Cd4Sn4SeS5Te2 (space group I4mm) / SevenNet-l3i5 (machine-learned potential) / cell volume 827.4 Å³ / number of atoms in the cell 32
α-Cu(IO3)2 / r2SCAN+U+rVV10 / unit-cell volume 253.1 Å³ / number of atoms in the cell 18
Pd3AgAu2 (space group Cmmm, No. 65) / DFT-r2SCAN / volume of the conventional unit cell 386.4 Å³ / number of atoms in the cell 24
RuCu2Al6 (space group Cmmm, No. 65) / DFT-PBE / volume of the conventional unit cell (Z = 4) 598.1 Å³ / volume per atom 16.61 Å³
KSe3 (space group C2, No. 5) / DFT (LDA) / unit cell volume (16 atoms) 452.8 Å³
BiNbSe2Br5 (space group F222, No. 22) / r2SCAN+D4 / cell volume (Z = 8) 2322 Å³
VPd3Cu2 (space group P4/mmm, No. 123) / PET-MAD-S 1.6 (machine-learned potential) / cell volume V (Z = 1) 81.08 Å³
Y2MgAu4Si3 (space group P-4m2) / DFT-r2SCAN / unit cell volume (Z = 1) 190.0 Å³ / volume per atom 19.00 Å³